First-principles data

Task: estimate the DFT (r2SCAN) result for HP-clinoenstatite magnesium metasilicate.
Answer: theoretical E_g 5.57 eV
Measurements on MgSiO3 (enstatite, Pbca) find a band gap of 8.8 eV (300 K, normal-incidence specular reflectance).

Q: What does r²SCAN+rVV10 give for paraelectric antimony sulfoiodide?
A: The E_form is -0.38 eV/atom.
When SbSI (phase not stated) is measured, the formation enthalpy is -25.4 kcal/mol (vapour pressure measurement).

Q: What does PBEsol+DMFT at 600 K with a fixed double counting give for B₂MnW₂ [#127] (double counting: fixed, kelvin: 600)?
A: The magnetic-ion contribution to the states at the poorer edge of the DMFT gap (0 if there is no gap or a wide band sets it) is 0.00 %.

Q: What does r²SCAN+U+rVV10 give for Cl₈Mn₃Tl₂ [#12]?
A: The Mn spin moment magnitude (with SOC) is 4.47 μ_B.

Q: What does r²SCAN+D3(BJ) give for NiPtSe₄ [#10]?
A: The mean bond length between the Se site and its 3 nearest neighbours is 2.453 angstrom.

Task: estimate the PBEsol+D3(BJ) result for BiIn₄P₂Sb [#25].
Answer: theoretical E_g 0.00 eV

Task: estimate the PBEsol+DMFT result for B20 CrGe [P213] (at 6 GPa).
Answer: theoretical E_g 0.00 eV

Task: estimate the DFT (r2SCAN) result for Pd₂SiSn [#11].
Answer: C44 37.9 GPa, C55 84.6 GPa, C66 75.4 GPa, C15 13.4 GPa, C25 1.4 GPa and C35 -18.6 GPa